Simulation summary

10H-silicon carbide (P3m1) | PET-MAD-S 1.6 (machine-learned potential) | unit cell volume 207.1 Å³ | number of formula units Z 10 | volume per atom 10.35 Å³
Cs₂VF₇ (P4/nmm) | r²SCAN+U | volume of the unit cell (Z = 2) 421.2 Å³
MnAl2Po4 (I-42m) | r²SCAN+rVV10 | unit-cell volume 475.6 Å³ | number of atoms in the cell 14
Ga₂AlN₂As (P3m1) | r²SCAN | volume of the conventional unit cell (6 atoms) 86.46 Å³